| Formula | Space group | Functional | Remark | Result |
|---|---|---|---|---|
| MgCl2 | P42/mnm, no. 136 | DFT (PBE) | - | conventional cell volume (6 atoms) 134.9 Å³; volume per atom 22.49 Å³ |
| VCo9Al2 | P4/mmm, no. 123 | DFT (r2SCAN) | - | conventional cell volume 136.1 Å³; number of formula units Z 1; volume per atom 11.34 Å³ |
| PtCu | C2, no. 5 | EAM (force field) | - | conventional cell volume (16 atoms) 205.0 Å³ |
| Hf6AlSn | P4/mmm, no. 123 | DFT (r2SCAN) | - | conventional cell volume 166.7 Å³; number of formula units Z 1 |
| CaZrN2 | I41/amd, no. 141 | DFT (r2SCAN) | - | conventional cell volume (Z = 4) 210.2 Å³; volume per atom 13.14 Å³ |
| Ta3Nb3Pt2 | Pmm2, no. 25 | r2SCAN+D3(BJ)-ATM | - | conventional cell volume 137.0 Å³; number of formula units Z 1; volume per atom 17.13 Å³ |
| FrNpBr6 | R-3m | r2SCAN+U | - | conventional cell volume (hexagonal axes, Z = 3) 959.0 Å³ |
| SbTeSe | P-1 | SOGGA | doubtful: the k-mesh, or the interpolation on it, may be too coarse | conventional cell volume (Z = 2) 166.0 Å³ |
| Na2PbZn3Cl12 | P-31m, no. 162 | rev-vdW-DF2 | - | conventional cell volume 421.9 Å³; number of atoms in the cell 18 |
| WMoRu5Cu | Amm2 | r2SCAN+SOC | - | conventional cell volume (Z = 2) 220.6 Å³ |
| Rb2KB2Ta3O12 | Amm2, no. 38 | SevenNet-l3i5+D3(BJ) (machine-learned potential) | - | conventional cell volume 539.8 Å³; number of formula units Z 2 |
| NbPbSi2Ge4 | Pm, no. 6 | DFT (PBE) | - | conventional cell volume (Z = 2) 356.0 Å³ |